Calculated properties

crystal	symmetry	theory	result
Ta4NbB6	Cmmm	r2SCAN	cell volume 234.7 Å³; number of formula units Z 2
tetragonal ZnAu2AgBa	I-4m2, tetragonal	MACE-MPA-0 (machine-learned potential)	volume of the unit cell (10 atoms) 245.3 Å³
monoclinic Ga3InAs3N	Pm, monoclinic	PBEsol	unit cell volume (Z = 1) 164.4 Å³; volume per atom 20.55 Å³
cubic Laves phase Ni2La	-	r2SCAN	volume of the conventional unit cell 390.6 Å³; number of atoms in the cell 24
rhombohedral gallium(II) telluride	R3m, rhombohedral	r2SCAN+D4	volume of the unit cell (hexagonal axes, 12 atoms) 367.2 Å³
orthorhombic Pt2Hf	Cmcm, orthorhombic	r2SCAN+SOC	volume of the conventional unit cell (12 atoms) 203.8 Å³
monoclinic Ta2Se5	C2/c, monoclinic	PBEsol	volume of the conventional unit cell (Z = 4) 651.6 Å³; volume per atom 23.27 Å³
sphalerite zinc(II) selenide	-	PBE+D3	unit cell volume (Z = 4) 181.5 Å³
trigonal BiPtLa2Sb	P3m1, trigonal	r2SCAN+D4	unit cell volume (5 atoms) 150.5 Å³
NiAs-type PtSb	-	HSE06	volume of the unit cell 82.42 Å³; number of formula units Z 2; volume per atom 20.61 Å³
monoclinic indium disilicate	C2/m, monoclinic	AM05	volume of the unit cell (Z = 2) 268.0 Å³
tetragonal NiPtFe6	P4/mmm, tetragonal	PBEsol	unit cell volume (Z = 1) 94.33 Å³
hexagonal V4Al8BaO17	P63/mmc, hexagonal	r2SCAN+U	unit cell volume (60 atoms) 641.4 Å³
monoclinic Ga2SSe2	Cm, monoclinic	r2SCAN	volume of the conventional unit cell (Z = 2) 242.7 Å³
monoclinic Au2Y6N	P21/c, monoclinic	r2SCAN	cell volume V (18 atoms) 443.9 Å³
Li2RaGeSe4	I-42m	B3PW91	unit cell volume (Z = 2) 433.5 Å³
tetragonal ZnMgO2	P-4m2, tetragonal	PBEsol	unit cell volume (8 atoms) 94.75 Å³
monoclinic Hg3S2Se	C2, monoclinic	PBE+D3(BJ)	unit cell volume 590.7 Å³; number of formula units Z 4; volume per atom 24.61 Å³
trigonal ScSiTe3	P-31m, trigonal	r2SCAN+D3(BJ)+SOC	cell volume 304.9 Å³; number of formula units Z 2
tetragonal MgCu2Cl4	P-42m, tetragonal	LDA	unit-cell volume 141.2 Å³; number of formula units Z 1; volume per atom 20.18 Å³
lonsdaleite (carbon)	P63/mmc, hexagonal	PBEsol	cell volume 22.50 Å³; number of atoms in the cell 4
tetragonal Al2Ag4TiSc	P4/mmm, tetragonal	LDA	volume of the unit cell 129.6 Å³; number of formula units Z 1
BaSiF6	Fm-3m	PBE0	volume of the conventional unit cell (32 atoms) 629.1 Å³
rhombohedral WSiC2	R3m, rhombohedral	PBEsol	unit cell volume (hexagonal axes, 12 atoms) 138.2 Å³